Calculated properties

Calculations on nickel disulfide (NiS2) in R-3m, No. 166 with r2SCAN yield a net magnetic moment of 0.00 μB per formula unit.